{"compound": "Ru2FeSc3Si3", "space_group": "Amm2", "method": "LDA", "magnetic moment [μB/formula unit]": 0.29}
{"compound": "C15 Fe2Gd", "method": "optB88-vdW", "magnetic moment [μB/formula unit]": 3.85}
{"compound": "Sn2Zn2As3N", "space_group": "C2", "method": "HSE06", "magnetic moment [μB/formula unit]": 0.00}
{"compound": "PdSrSi3", "space_group": "I4mm", "method": "PBE", "magnetic moment [μB/formula unit]": 0.00}
{"compound": "Mn3S3·2H2O", "space_group": "C2", "method": "r²SCAN+rVV10", "magnetic moment [μB/formula unit]": 0.00}
{"compound": "Mg3SnO2(PO4)2", "space_group": "P21/c", "method": "r²SCAN+rVV10", "magnetic moment [μB/formula unit]": 0.00}
{"compound": "MoMn2O6", "space_group": "P2/c", "method": "r²SCAN+U", "magnetic moment [μB/formula unit]": 0.00}
{"compound": "MnTi3B4", "space_group": "Pmmm", "method": "r2SCAN", "remark": "the magnetic order is undecided", "magnetic moment [μB/formula unit]": 0.00}
{"compound": "MnAu2", "space_group": "I4/mmm", "method": "MS-B86bl", "magnetic moment [μB/formula unit]": 4.15}
{"compound": "Sr3Ba3Sb2N2", "space_group": "P6_3/mmc", "method": "r²SCAN+rVV10", "magnetic moment [μB/formula unit]": 0.00}
{"compound": "Ta6CN2", "space_group": "Pbcn", "method": "r²SCAN+rVV10", "magnetic moment [μB/formula unit]": 0.00}
{"compound": "V2ZrS5Se", "space_group": "Cm", "method": "r2SCAN", "remark": "another spin order may be lower", "magnetic moment [μB/formula unit]": 2.14}